DFT results

Ag₂Pd₇Y₃ [R3̄m] by DFT (r2SCAN) → Y 4d projected DOS at the Fermi level (states/eV per Y atom) 0.55, Pd 4d projected DOS at the Fermi level (states/eV per Pd atom) 0.19, Ag 4d projected DOS at the Fermi level (states/eV per Ag atom) 0.036
GaIn₂Sc₃N₆ [P3̄m1] by PET-OMAD-S (machine-learned potential) → C44 74.43 GPa, isotropic Poisson ratio (VRH) 0.299, longitudinal sound speed in the polycrystalline material 7.032 km s⁻¹, polycrystalline shear wave velocity 3.765 km s⁻¹, elastic Debye temperature θ_D 557.5 K
4H-SiC [P63mc], Al on C's site, site 2b at 1/3 2/3 0.44, in the growth that favours it most by r2SCAN with HSE06 band edges → formation energy (E_F = E_g/2) 7.40 eV
NbW5Mo2 [I4/mmm] by DFT (r2SCAN) → Nb 4d projected DOS at the Fermi level (states/eV per Nb atom) 0.31, W 5d projected DOS at the Fermi level (states/eV per W atom) 0.34, Mo 4d projected DOS at the Fermi level (states/eV per Mo atom) 0.37
InScO₃ [Pna2₁] by r2SCAN+D3(BJ)-ATM → static relative permittivity 18
C₁₄H₁₆AlNS₂ [P1̄] by r2SCAN+rVV10 shifted to the HSE06 gap → E_onset (direct absorption, α = 1/μm) 3.45 eV, calculated absorption threshold measured from the band-gap energy 0.00 eV, E_onset (direct absorption, α = 10/μm) 3.50 eV, α_dir(589 nm) 0.00 per μm, ideal solar cell efficiency for a 0.5 μm thick absorber with direct absorption only 1.5 %
AlAu [Pnma] by DFT (r2SCAN) → density ρ 10.77 g/cm^3, formation energy ΔE_cp relative to the most competing phases 5 meV/atom, cohesive energy E_c 3.91 eV per atom, DOS at the Fermi level 0.23 per eV per atom; vs experimental value: AlAu (distorted MnP (B31) type, P21/m): density = 11 g/cm³ (X-ray density, Guinier X-ray diffraction)
amorphous Hf82Sc13Mg5 oxide by r2SCAN+rVV10 (remark: a learned potential made the glass) → harmonic c_V at 100 K 0.122 kJ/(kg K), harmonic c_V at 150 K 0.184 kJ/(kg K), harmonic c_V at 200 K 0.233 kJ/(kg K), harmonic c_V at 250 K 0.270 kJ/(kg K), harmonic c_V at 300 K 0.297 kJ/(kg K), harmonic c_V at 400 K 0.331 kJ/(kg K)
GaIrTi₆ [Pm3̄], (221) slab by DFT-PBEsol → electron work function 3.7 eV
AuAgO₂ [P2₁/c], O vacancy (V_O) by DD-RSH-CAM → trap level E_t − E_v (−/0) 1.53 eV, trap depth E_c − E_t (−/0) 0.76 eV, trap level E_t − E_v (2−/−) 2.05 eV, trap depth E_c − E_t (2−/−) 0.25 eV
Au₂Sn₂B₂O₈ [P2₁] by r2SCAN+rVV10 → volume 12 Å³ per atom
Au₆Cu [P4/mmm] by DFT (r2SCAN) → ΔE_f 0.0 eV per atom
amorphous (SiO₂)₀.₉₃₆(K₂O)₀.₀₆₄ by r2SCAN+rVV10 (remark: a learned potential made the glass; the cells have voids) → average K Born effective charge Z* 1.17 e, average O Born effective charge Z* -1.60 e, average Si Born effective charge Z* 3.14 e
Bi₂EuO₄I [P4/mmm] by PBEsol+U+SOC → magnetic moment 0.7 μB per atom
MgRa₂TeO₆ [Fm3̄m] by r2SCAN shifted to the HSE06 gap → long-wavelength limit of the optical refractive index n_∞ 1.93, optical dielectric constant 3.74, n(589 nm) 1.97, Abbe number V_d 39, E_onset (direct absorption, α = 1/μm) 3.90 eV, calculated absorption threshold measured from the band-gap energy 0.34 eV
CuGeF₆ [P1̄], (111) slab, top layer F, then 2 F by DFT (r2SCAN) → lowest empty surface level below the bottom of the conduction band 0.68 eV, direction-averaged surface stress (tensile positive) 1.6 N/m
GaPtNb₂ [P4/mmm] by DFT (r2SCAN) → n(Nb 4d) per atom summed over filled states 4.3, mean energy of the filled niobium 4d states measured from the Fermi level -2.42 eV, n(Pt 5d) per atom summed over filled states 8.8, mean energy of the filled platinum 5d states measured from the Fermi level -3.97 eV, n(Ga 4s) per atom summed over filled states 1.1, mean energy of the filled gallium 4s states measured from the Fermi level -7.45 eV
Ni₂Hf₂Mg₃ [Cmmm] by DFT (r2SCAN) → elastic shear modulus 42.6 GPa, elastic modulus (E) 107 GPa, Poisson's ratio σ 0.25, density ρ 6.91 g/cm^3, bulk modulus 68.3 GPa, universal anisotropy index A^U 1.7
Au₂CuPS₄ [P1] by DFT (r2SCAN) → calculated min. direct gap 1.59 eV, calculated band gap with SOC 1.18 eV
TaCrSr₂O₆ [I4/m] by evGW0@r2SCAN (remark: not the ground state) → calculated band gap E_g 3.6 eV
Sr5Au3 [I4/mcm] by DFT (r2SCAN) → resistivity × MFP, worst axis 42.1 ×10⁻¹⁶ Ω m²
CsTaP₂O₈ [C2/m], (101) slab, top layer O, then O and 2 O by DFT (r2SCAN) → E_surf 0.7 J m-2
YCoSi [P4/nmm] by DFT (r2SCAN) → R at λ = 450 nm 37 %, R at λ = 550 nm 47 %, R at λ = 633 nm 47 %, R at λ = 650 nm 47 %
Cs₂B₂S₃O₁₃ [P2₁/c] by DFT (r2SCAN) → E(VB) − E(VB−1) 0.00 eV
CaCrGe3 [P63/mmc] by DFT (r2SCAN) → Cr quadrupolar coupling constant C_Q (absolute value) 1.02 MHz, highest Cr NQR frequency 0.512 MHz, electric field gradient V_zz at Ge 1.74 ×10²¹ V/m², EFG asymmetry parameter η at the Ge site 0.63, Ge quadrupolar coupling constant C_Q (absolute value) 8.23 MHz, highest Ge NQR frequency 1.33 MHz
ordered Mg₀.₅Hg₀.₅Se [Pmn2₁] by r2SCAN+rVV10 → second-order elastic constant C11 77.1 GPa, second-order elastic constant C12 32.0 GPa, second-order elastic constant C13 46.9 GPa, second-order elastic constant C22 74.7 GPa, second-order elastic constant C23 44.6 GPa, second-order elastic constant C33 61.5 GPa
CeSeF [P6₃/mmc] by SevenNet-l3i5 (machine-learned potential) → C44 39.30 GPa, isotropic Poisson ratio (VRH) 0.270, longitudinal sound speed in the polycrystalline material 4.395 km s⁻¹, polycrystalline shear wave velocity 2.467 km s⁻¹, elastic Debye temperature θ_D 300.0 K
NbInBa₂O₆ [Fm3̄m], n-type carriers by HSE06 with spin–orbit coupling → S (300 K, doping 1e+18 cm⁻³) -734 uV/K, S (300 K, doping 1e+19 cm⁻³) -536 uV/K, S (300 K, doping 1e+20 cm⁻³) -340 uV/K, S (300 K, doping 1e+21 cm⁻³) -158 uV/K
Be2MgHgSe4 [I-4], on the lattice of Be2CdHgSe4 by DFT (r2SCAN) → lowest optical-branch frequency at the BZ center (negative for an imaginary mode) 55.59 cm⁻¹, mean high-frequency relative permittivity 6.360, n_avg (long-wavelength limit, mean over directions) 2.522, signed birefringence (n_ε − n_ω) -0.131
ordered ZnSiSb₀.₅As₁.₅ [C2], Al replacing Si (Al_Si) by r2SCAN with HSE06 band edges → trap level E_t − E_v (−/0) 0.02 eV, trap depth E_c − E_t (−/0) 1.36 eV
ordered Hf₄.₅Zr₂.₅GeO₁₆ [P4̄2m] by DFT (r2SCAN) → density ρ 8.58 g/cm^3, formation energy ΔE_cp relative to the most competing phases 27 meV/atom, cohesive energy E_c 7.35 eV per atom
V₂MgO₅ [Cmcm] by PBEsol+DMFT → largest lasting magnetic moment of any d shell in the paramagnetic regime 1.014 μB, largest instantaneous d-electron local moment 1.593 μB